Computed values

We ran PBEsol on Sc4Ru (I4/m, No. 87) and found that its cell volume V is 207.6 Å³, its number of atoms in the cell is 10 and its volume per atom is 20.76 Å³.

We ran PBEsol on La3GdY4Bi4 (C2/m, No. 12) and found that its cell volume V (24 atoms) is 704.4 Å³ and its volume per atom is 29.35 Å³.

When NaGe2N3 (Cmc21) is calculated with r2SCAN, the cell volume V is 292.3 Å³ and the number of atoms in the cell is 24.

When SrCa2Zn8Ga (R-3m, No. 166) is calculated with PBEsol, the cell volume V (hexagonal axes, Z = 3) is 665.2 Å³ and the volume per atom is 18.48 Å³.

We ran r²SCAN+U on NiAs2O6 (P42/mnm, No. 136) and found that its cell volume V (18 atoms) is 169.0 Å³ and its volume per atom is 9.390 Å³.

We ran SevenNet-0 (machine-learned potential) on LaYAl2O6 (P4/mmm, No. 123) and found that its cell volume V (10 atoms) is 106.8 Å³ and its volume per atom is 10.68 Å³.

When YHfTe4 (P2/m, No. 10) is calculated with r²SCAN+rVV10, the cell volume V is 195.2 Å³, the number of formula units Z is 1 and the volume per atom is 32.54 Å³.

We ran PET-OMAD-S (machine-learned potential) on Co2NiSi6 (Cmmm, No. 65) and found that its cell volume V is 453.1 Å³ and its number of formula units Z is 4.

We ran EAM (force field) on Co9PtNi2 (P4/mmm, No. 123) and found that its cell volume V (Z = 1) is 136.0 Å³.

We ran PBE on PdCu5 (C2/m) and found that its cell volume V (12 atoms) is 150.7 Å³.

We ran PBE on SmCoIn (Pnma, No. 62) and found that its cell volume V is 250.4 Å³ and its number of atoms in the cell is 12.

When ordered Ga0.5Al0.5P0.25As0.75 (Cm, No. 8) is calculated with GFN1-xTB (tight binding), the cell volume V is 359.4 Å³, the number of atoms in the cell is 16 and the volume per atom is 22.46 Å³.

We ran HSEsol on SrCaMgGa (F-43m, No. 216) and found that its cell volume V is 461.4 Å³, its number of atoms in the cell is 16 and its volume per atom is 28.84 Å³.

When BaFe2Sb2 (I4/mmm) is calculated with r2SCAN (remark: not the ground state; doubtful: it relaxed to a cell whose proportions differ from the given one's by over 8%), the cell volume V is 251.1 Å³ and the number of formula units Z is 2.

When Rb2Te2S (Cc) is calculated with r²SCAN+rVV10, the cell volume V (Z = 4) is 729.0 Å³.

We ran PBEsol on Hg4ZnSeTe4 (R3m, No. 160) and found that its cell volume V (hexagonal axes) is 965.5 Å³ and its number of formula units Z is 3.